r2SCAN predicts that rhombohedral MgCdZn$_5$O$_7$ (space group R3m) (at p = 2.5 GPa) has a volume change of -1.740 %.
HSE06 gives InS (space group I4/mmm) (at 0.5 GPa) a volume change of -0.744 %.
HSE06 predicts that tetragonal YScIn$_2$N$_4$ (space group I4/mmm) (at p = 4 GPa) has a volume change of -2.023 %.
r2SCAN predicts that hexagonal Hf$_6$VSb$_2$ (space group P$\bar{6}$2m) (at p = 1.5 GPa) has a volume change of -1.198 %.
HSE06 predicts that AgAl3Bi2Se2 (space group P-4m2) (at 2 GPa) has a volume change of -3.704 %.